1. CaB<sub>2</sub>N<sub>2</sub>H<sub>10</sub> in C2: r2SCAN+rVV10 electric field gradient (EFG) V<sub>zz</sub> at calcium nuclei -5.20 ×10²¹ V/m², Ca-site field-gradient asymmetry parameter 0.09, magnitude of C<sub>Q</sub>(Ca) 5.13 MHz, highest nuclear quadrupole resonance frequency of calcium 1.10 MHz, electric field gradient (EFG) V<sub>zz</sub> at boron nuclei -0.27 ×10²¹ V/m², B-site field-gradient asymmetry parameter 0.39
2. Sc2ZnGa2 in P4/mbm: r2SCAN electric field gradient (EFG) V<sub>zz</sub> at scandium nuclei -2.79 ×10²¹ V/m², Sc-site field-gradient asymmetry parameter 0.38, magnitude of C<sub>Q</sub>(Sc) 14.9 MHz, highest nuclear quadrupole resonance frequency of scandium 3.14 MHz, electric field gradient (EFG) V<sub>zz</sub> at zinc nuclei 0.21 ×10²¹ V/m², Zn-site field-gradient asymmetry parameter 0.00
3. Sn<sub>2</sub>SiN<sub>4</sub> in P2<sub>1</sub>/m: PET-MAD-S 1.6 (machine-learned potential) formation energy per atom -0.21 eV atom⁻¹
4. amorphous Al2O3, Ni on Al's site: HSE06 (remark: this method missed its lab check; a learned potential made the glass; only 3 of 6 sites gave a value; often inside a band) SD of vertical charge transition level from E<sub>VBM</sub> across defect sites (q: -1 → -2) 0.14 eV
5. Ba<sub>3</sub>Ca<sub>2</sub>Sb<sub>4</sub> in C2/m: r2SCAN+rVV10 absorptive part of the interband relative permittivity at 3 eV 11, absorptive part of the interband relative permittivity at 5 eV 6.4
6. SnGeBi4Se8 in Cm: PET-MAD-S 1.6+D3(BJ) (machine-learned potential) formation energy per atom -0.39 eV atom⁻¹
7. TiAl<sub>35</sub>As<sub>18</sub>P<sub>18</sub> in Pm: r2SCANh mass per unit volume 3.09 g cm⁻³, energy relative to the most stable decomposition products 33 meV atom⁻¹
8. ZnGa<sub>2</sub>GeN<sub>4</sub> in I-42m: Boltzmann equation in r2SCAN off-diagonal fraction κ<sub>OD</sub>/κ<sub>L</sub> at 300 K (BTE, r2SCAN) 0.22 %, κ<sub>ph</sub> anisotropy ratio (max/min, 300 K, r2SCAN-BTE) 1.05, lowest directional κ<sub>L</sub> at 300 K (r2SCAN, phonon BTE) 84.71 W/mK, average phonon broadening relative to mode frequency at 300 K from the BTE with the r2SCAN functional 0.39 %, orientation-averaged phonon thermal conductivity at 300 K from r²SCAN Boltzmann transport calculations 86.00 W/mK
9. Sr2CaRuSe6 in I4/m: mBEEF atomic volume 26.4 Å³ per atom
10. ordered Sr<sub>0.8</sub>Ca<sub>0.2</sub>S in I4/mmm: r2SCAN bulk modulus B<sub>0</sub> 54 GPa
11. Na<sub>3</sub>PuCl<sub>8</sub> in P2: r2SCAN+U hull distance 83 meV atom⁻¹, mass per unit volume 2.76 g cm⁻³
12. monoclinic ZrO2 in P21/c, Sr on Zr's site: PBE0 (remark: the host may rearrange around Sr_Zr(+2)) metastable double donor level (+2/+1) above E<sub>v</sub> 0.91 eV
13. BaSc<sub>2</sub>(SeO<sub>3</sub>)<sub>4</sub> in P-1: r2SCAN O 2p orbital occupancy per atom 4.9, band center ε_2p − E<sub>VBM</sub> of occupied O states -2.54 eV
14. m-HfO<sub>2</sub>, Ca<sub>Hf</sub>–Si<sub>Hf</sub> complex: HSE06 (remark: the host may rearrange around Ca_Hf–Si_Hf(0); the host may rearrange around Ca_Hf(0)) binding energy of the complex (neutral pair from neutral constituents, energy released on pairing) 1.41 eV
15. ScSbRu2O6 in C2/m: LDA (remark: doubtful: it includes the strain energy of another functional's geometry) formation energy per atom -1.53 eV atom⁻¹
16. La2MgIn9 in P4/mmm: r2SCAN In 5p orbital occupancy per atom 1.9, occupied In 5p band center relative to the Fermi level -2.92 eV
17. PuHO in P4/nmm: HSE06 calculated minimum direct energy gap 2.24 eV
18. HoCuPb in P6<sub>3</sub>mc: HSE06 intrinsic a-axis thermopower at 300 K -10 μV K⁻¹, intrinsic a-axis thermopower at 600 K -19 μV K⁻¹, intrinsic a-axis thermopower at 900 K -26 μV K⁻¹, undoped c-axis Seebeck coefficient at 300 K -11 μV K⁻¹, undoped c-axis Seebeck coefficient at 600 K -21 μV K⁻¹, undoped c-axis Seebeck coefficient at 900 K -28 μV K⁻¹
19. Rb2Pt3Se4 in Fmmm: WC calculated E<sub>gap</sub> 0.98 eV
20. K<sub>3</sub>DyAs<sub>2</sub>S<sub>8</sub> in C2/c: r2SCAN+rVV10 elastic constant C<sub>46</sub> 0.3 GPa
21. Lu3Au3Sb4 in I-43d: r2SCAN phonon MFP at 50% of cumulative κ<sub>L</sub> at 300 K from the Boltzmann transport equation with r2SCAN 36.0 nm, four-phonon (4ph) share of scattering among the phonons responsible for heat transport at 300 K from the Peierls–Boltzmann equation in r2SCAN 6.0 %
22. VCoNi<sub>2</sub>Si<sub>5</sub>(100) surface in Imm2, film 7.6 angstroms in thickness: r2SCAN surface energy per unit area 1.79 J m⁻²
23. Pd<sub>5</sub>AlTe in P4/mmm: r2SCAN atomic volume 16.7 Å³ per atom
24. Rb<sub>3</sub>BiNp<sub>2</sub>Te<sub>6</sub> in C2/m: r2SCAN+rVV10 m<sub>e</sub>* 7.20 m₀
25. Cs<sub>2</sub>LiAlCl<sub>6</sub> in Fm-3m, under 1.5 GPa pressure: PBEsol (remark: without LO-TO splitting) ω<sub>max</sub>(Γ) 350 cm⁻¹
26. K<sub>2</sub>NaNpO<sub>4</sub> in P2/m: r2SCAN+U magnitude of the spin contribution to the neptunium magnetic moment in the presence of SOC 1.63 μB, total m<sub>s</sub> (with SOC) 1.90 μB per formula unit
27. ordered Mg<sub>0.25</sub>Cd<sub>0.75</sub>S in P-43m: HSE06 calculated minimum direct energy gap 2.699 eV
28. Nb<sub>4</sub>AlB in P4/mcc: r2SCAN electric field gradient (EFG) V<sub>zz</sub> at niobium nuclei 5.01 ×10²¹ V/m², Nb-site field-gradient asymmetry parameter 0.52, magnitude of C<sub>Q</sub>(Nb) 38.7 MHz, highest nuclear quadrupole resonance frequency of niobium 6.31 MHz, electric field gradient (EFG) V<sub>zz</sub> at aluminum nuclei 0.83 ×10²¹ V/m², Al-site field-gradient asymmetry parameter 0.00
29. Cu2CeRb2Se4 in C2/m: r2SCAN+rVV10 shifted to the HSE06 gap index of refraction at 589 nm for light polarized perpendicular to the ab-plane 2.55, n<sub>b</sub>(589 nm) 2.88, n (E ∥ a, λ = 589 nm) 3.55
30. BaLaBiNiO<sub>6</sub> in P1: r2SCAN+U vibrational free energy F<sub>vib</sub> at T = 50 K 51 meV atom⁻¹, vibrational free energy F<sub>vib</sub> at T = 100 K 49 meV atom⁻¹, vibrational free energy F<sub>vib</sub> at T = 200 K 36 meV atom⁻¹, vibrational free energy F<sub>vib</sub> at T = 298 K 15 meV atom⁻¹, vibrational free energy F<sub>vib</sub> at T = 600 K -90 meV atom⁻¹, vibrational free energy F<sub>vib</sub> at T = 1000 K -286 meV atom⁻¹
31. SrGa2(P2O7)2 in P-1, electrons: r2SCAN+SOC maximum power factor per unit relaxation time (PF/τ) at 300 K 2.9 ×10¹⁰ W/(m K² s), maximum power factor per unit relaxation time (PF/τ) at 600 K 8.1 ×10¹⁰ W/(m K² s), maximum power factor per unit relaxation time (PF/τ) at 900 K 14 ×10¹⁰ W/(m K² s)
32. B6As in R-3m, electrons: r2SCAN+SOC maximum power factor per unit relaxation time (PF/τ) at 300 K 11 ×10¹⁰ W/(m K² s), maximum power factor per unit relaxation time (PF/τ) at 600 K 34 ×10¹⁰ W/(m K² s), maximum power factor per unit relaxation time (PF/τ) at 900 K 63 ×10¹⁰ W/(m K² s)